{"formula": "Ba2YbTaO6", "sg": "Fm-3m", "xc": "B3LYP", "conventional cell volume [Å³]": 608.8, "number of formula units Z": 4}
{"formula": "Co₁₁Ni₂In", "sg": "P4/nmm, #129", "xc": "DFT-r2SCAN", "conventional cell volume (28 atoms) [Å³]": 333.2}
{"formula": "hexagonal vanadium diboride", "xc": "MACE-MPA-0 (machine-learned potential)", "conventional cell volume [Å³]": 23.48, "number of formula units Z": 1}
{"formula": "Cs₂NaYCl₆ (cesium sodium yttrium chloride)", "sg": "Fm3̄m, #225", "xc": "DFT-PBEsol", "conventional cell volume (Z = 4) [Å³]": 1210}
{"formula": "YTiPtPd", "sg": "F4̄3m, #216", "xc": "DFT-PBEsol", "conventional cell volume [Å³]": 287.7, "number of formula units Z": 4, "volume per atom [Å³]": 17.98}
{"formula": "ScCuSe2", "sg": "P3m1", "xc": "DFT-r2SCAN", "conventional cell volume (Z = 1) [Å³]": 83.64}
{"formula": "rock-salt PbTe", "sg": "Fm-3m", "xc": "DFT-PBE", "conventional cell volume (8 atoms) [Å³]": 283.5, "volume per atom [Å³]": 35.44}
{"formula": "Rb2Ge3Te5", "sg": "C2/m", "xc": "DFT-r2SCAN", "conventional cell volume (Z = 2) [Å³]": 730.0, "volume per atom [Å³]": 36.50}